[r2SCAN meta-GGA] alpha-cristobalite SiO2 in P41212: lowest optical phonon at the zone centre (negative if imaginary) = 50.47 cm⁻¹
[r2SCAN meta-GGA] AlIn2ScN4 in R-3m, at 8 GPa: lowest optical phonon at the zone centre (negative if imaginary) = 103.1 cm⁻¹, mean lattice thermal conductivity at 300 K = 10.92 W/(m K), lattice thermal conductivity across the c axis at 300 K = 11.78 W/(m K), lattice thermal conductivity along the c axis at 300 K = 9.211 W/(m K), mean lattice thermal conductivity at 300 K with a single isotope of each element = 10.93 W/(m K)
[PET-OMat-S (machine-learned potential)] CdRu3SiGe in I4/mmm: lowest optical phonon at the zone centre (negative if imaginary) = -27.62 cm⁻¹
[PET-OMAD-S (machine-learned potential)] Ge7STe6 in R-3m: lowest optical phonon at the zone centre (negative if imaginary) = -86.78 cm⁻¹